First-principles data

- AlSH (P1): r²SCAN+D3(BJ) (remark: doubtful) c-axis lattice parameter 10.38 angstrom
- Ag2MnSnS4 (Pmn21), at 300 K: r2SCAN wavenumber below which vibrational modes carry 50% of the heat current 26 cm^-1, wavenumber below which vibrational modes carry 90% of the heat current 98 cm^-1
- C12H12B2F4N4O (P21): r²SCAN+rVV10 b-axis hole mass mh,b 3.0 mₑ, hole effective mass at 2° from the a axis 9.9 mₑ
- Ti2SiC (P4/mmm): LDA minimum optical phonon frequency ω_min at the Γ point (imaginary modes negative) 77.41 cm^-1
- CsKZrS3 (C2/c), vacant Zr site (Va_{Zr}), at the defect's most favorable μ limit: r²SCAN+rVV10 with HSE06 band edges (remark: further charges may be stable) formation energy (EF = Eg/2) 1.53 eV
- NH4LuCl4 (C2/c): r²SCAN+rVV10 average Bader charge of N -1.14 e, average Bader charge of H 0.49 e, average Bader charge of Lu 2.13 e, average Bader charge of Cl -0.74 e
- C15H8O7S (P-1): r²SCAN+rVV10 energy offset between the first and second valence bands 0.00 eV
- NbP (I41md): r2SCAN density 6.44 g/cm³, E_hull (compound itself excluded from the hull) -166 meV per atom, cohesive energy Ec 6.02 eV atom⁻¹, DOS at the Fermi level 0.05 per eV per atom [experiment: density = 6.54 g/cm³ (tetragonal, theoretical density)]